DFT results

Formula & Space group & Case & Method & Remark & Result \\
\hline
FePdNi$_{2}$N & P4/mmm & - & TM & - & E$_{form}$ -0.08 eV atom⁻¹ \\
alpha-Tb$_{2}$S$_{3}$ & - & evaluated at temperature T = 600 K & r²SCAN & - & phonon frequency below which 50% of the heat is carried for a grain size of 100 nm 58 cm⁻¹; phonon frequency below which 90% of the heat is carried for a grain size of 100 nm 136 cm⁻¹ \\
AlSiCN & P3m1 & - & r²SCAN & - & CBM effective mass 0.47 m_0 \\
Sr$_{2}$ZrO$_{4}$ & Pbam & Tb on the Sr site & r2SCAN with HSE06 band edges & further charges may be stable; 4f levels left out & transition level ε(0/+1) measured from the VBM 4.61 eV; transition level ε(0/+1) measured down from the CBM 0.50 eV \\
Y(HSO$_{4}$)$_{3}$·H$_{2}$O & P-1 & - & r²SCAN & - & G-modulus 20.0 GPa; modulus of elasticity 47.7 GPa; Poisson coefficient 0.19; ρ 2.68 g/cm³; bulk modulus under hydrostatic loading 20.9 GPa; A^U 1.6 \\
Rb$_{2}$U$_{3}$ZrO$_{12}$ & R-3m & - & r²SCAN & - & volume 18.6 Å³ per atom \\
trigonal potassium silver iridium chloride (K2AgIrCl6) & P-3m1, #164 & - & PBEsol & - & elastic stiffness constant C$_{13}$ 6.04 GPa; elastic stiffness constant C$_{33}$ 30.22 GPa; elastic stiffness constant C$_{44}$ 1.53 GPa; VRH Poisson's ratio 0.355; polycrystalline longitudinal elastic wave velocity v$_{l}$ 2.354 km/s; transverse acoustic velocity v$_{T}$ in polycrystalline form 1.116 km/s \\
Co$_{3}$Mn$_{3}$S$_{8}$ & R-3m & - & r²SCAN & - & saturation magnetization 0.20 T; spin polarisation at the Fermi level 77 % \\
Na$_{2}$CdSnS$_{4}$ & C2 & geometry optimized at the r²SCAN+rVV10 level & LAK & - & calculated E$_{g}$^dir 2.70 eV \\
Cs$_{4}$AuLiAs$_{2}$ & C2/m & - & PBEsol & - & lowest Γ-point phonon frequency excluding acoustic modes (imaginary reported as negative) 37.02 cm⁻¹ \\
NaMnBr$_{5}$ & P-1 & - & r2SCAN+U+rVV10 & - & energy above the convex hull 133 meV/atom; ρ 4.11 g/cm³ \\
AgCd$_{2}$GaS$_{4}$ & Pmn2$_{1}$ & - & r²SCAN & - & pressure derivative of the highest mode frequency 7.7 cm-1/GPa; mode gamma of the highest-energy phonon 1.39; minimum of −∂ln ω$_{i}$/∂ln V over modes with ω$_{i}$ ≥ 50 cm-1 -0.8; K$_{0}$ 63 GPa \\
Cm(SO4)F & Pnma & - & r²SCAN & - & Cm-site μ$_{spin}$ magnitude (incl. SO coupling) 6.20 Bohr magnetons \\
(1 0 1)-oriented V$_{2}$MoO$_{6}$ surface & P4$_{2}$/mnm & film thickness 8.1 Å & PBEsol & - & surface electron affinity (EA) 5.49 eV \\
Na$_{2}$FeGeS$_{4}$ & I-4 & - & r²SCAN & - & energy above the convex hull 17 meV/atom; E$_{coh}$ per atom 3.69 eV atom⁻¹; ρ 2.73 g/cm³ \\
CuZrI$_{6}$ & C2 & - & r2SCAN+rVV10 & - & calculated band gap E$_{g}$ 0.37 eV \\
Tl$_{2}$NpBr$_{2}$Cl$_{4}$ & C2/m & - & r2SCAN+rVV10 & - & energy above the convex hull 5 meV/atom; E$_{coh}$ per atom 3.64 eV atom⁻¹; ρ 5.67 g/cm³; formation energy with SOC -1.618 eV atom⁻¹ \\
Cu2InTe3 & Imm2 & - & r2SCAN+rVV10 & - & ⟨q$_{Bader}$⟩(Cu) 0.22 e; ⟨q$_{Bader}$⟩(In) 0.77 e; ⟨q$_{Bader}$⟩(Te) -0.40 e \\
Sr$_{4}$Pt$_{9}$Al$_{13}$ & P-6m2 & - & r²SCAN & - & E$_{form}$ -1.03 eV atom⁻¹ \\
CuAu-ordered Ga2SbAs & P-4m2 & (112) surface & r²SCAN & - & VBM depth below vacuum 4.85 eV \\
Ca$_{2}$SnO$_{4}$(010) on ZnO(0001)B, lattice match 2 & - & - & r2SCAN+rVV10 with HSE06 band edges & - & valence-band offset (Ca$_{2}$SnO$_{4}$ minus ZnO) -0.248 eV; conduction-band offset (Ca$_{2}$SnO$_{4}$ minus ZnO) 1.70 eV \\
BaNp$_{2}$F$_{11}$ & Ima2 & - & r2SCAN+U & - & net μ$_{spin}$ (SOC) 4.75 μB per formula unit \\
GaAs & - & Ga–Sn complex (Ga$_{\mathrm{As}}$–Sn$_{\mathrm{Ga}}$) & HSE06 & Ga_As–Sn_Ga(-1) can rearrange into a lower defect & magnetic moment (q = -1) 0 Bohr magnetons \\
ScZr$_{6}$In & P4/mmm & - & r²SCAN & - & free-carrier plasma frequency 2.67 eV; RMS Fermi velocity 2.45 ×10⁵ m/s; resistivity–mean free path product (ρλ) 18.5 ×10⁻¹⁶ Ω m²; lowest plasma frequency ω$_{p}$ 2.23 eV; ω$_{p}$,max 2.87 eV; ρλ along the most favorable axis 15.7 ×10⁻¹⁶ Ω m² \\
TaGe & P2$_{1}$3 & - & WC & - & calculated band gap E$_{g}$ 0.00 eV \\
Sc2TiIr5B2 & P4/mbm & - & r²SCAN & - & real part of the dielectric function at 633 nm 15; imaginary relative permittivity (2nk) at 633 nm 22 \\
K4UO2(PO4)2 & P42/nmc & - & r²SCAN & without LO-TO splitting & top zone-centre optical mode 1120 cm⁻¹ \\
ScGaAl & Pmma & - & PBEsol & - & Θ$_{D}$ (elastic) 482.5 K \\
ordered Mg$_{0.5}$Zn$_{0.5}$Se & R-3m & - & HSE06 & - & lowest Γ-point phonon frequency excluding acoustic modes (imaginary reported as negative) 57.72 cm⁻¹ \\
KLuGe$_{2}$O$_{6}$ & C2/c & - & r²SCAN & - & calculated band gap E$_{g}$ 4.08 eV \\
(1 1 0)-oriented MgSiAsP surface & I2$_{1}$2$_{1}$2$_{1}$ & - & HSE06, as a correction to r2SCAN+rVV10 & - & surface ionisation energy calculated with HSE06 5.68 eV; surface EA (HSE06) 3.83 eV \\
(1 1 -1)-oriented Cu$_{2}$CdGeTe$_{2}$Se$_{2}$ surface & C2 & terminated by CuTe over CuSe, from the bulk band edges & HSE06 & - & VBM depth below vacuum 5.65 eV \\